Computed values

SrAg2SnSe2S2 in C2 by r2SCAN and r2SCAN+rVV10 (remark: signs depend on the cell's orientation) -> Pockels coefficient (r43) 3.66 pm/V, Pockels coefficient (r32) 3.35 pm/V, Pockels coefficient (r12) -2.67 pm/V, Pockels coefficient (r61) -2.15 pm/V, Pockels coefficient (r22) 0.90 pm/V, Pockels coefficient (r41) -0.38 pm/V
CaSbF5 in Cc by r2SCAN (remark: signs depend on the cell's orientation) -> Pockels coefficient (r42) 2.89 pm/V, Pockels coefficient (r33) 2.10 pm/V, Pockels coefficient (r62) -1.45 pm/V, Pockels coefficient (r53) -1.31 pm/V, Pockels coefficient (r23) 0.91 pm/V, Pockels coefficient (r11) -0.43 pm/V
CAs2O5 in P1 by r2SCAN and r2SCAN+rVV10 (remark: signs depend on the cell's orientation) -> Pockels coefficient (r31) -0.66 pm/V, Pockels coefficient (r51) 0.51 pm/V, Pockels coefficient (r52) 0.44 pm/V, Pockels coefficient (r63) 0.35 pm/V, Pockels coefficient (r21) -0.31 pm/V, Pockels coefficient (r61) 0.12 pm/V
PtP2S6 in C2 by r2SCAN and r2SCAN+rVV10 (remark: signs depend on the cell's orientation) -> Pockels coefficient (r61) -3.04 pm/V, Pockels coefficient (r12) -2.97 pm/V, Pockels coefficient (r22) 2.63 pm/V, Pockels coefficient (r32) -0.60 pm/V, Pockels coefficient (r43) -0.35 pm/V, Pockels coefficient (r41) -0.22 pm/V
Sc11Nb3O24 in P1 by r2SCAN (remark: signs depend on the cell's orientation) -> Pockels coefficient (r22) 2.35 pm/V, Pockels coefficient (r23) -1.76 pm/V, Pockels coefficient (r32) 1.70 pm/V, Pockels coefficient (r12) 0.98 pm/V, Pockels coefficient (r33) 0.96 pm/V, Pockels coefficient (r43) 0.94 pm/V